Calculated properties

CuNb2S5O [P1] | HSE | volume of the unit cell 194.0 Å³ | number of formula units Z 1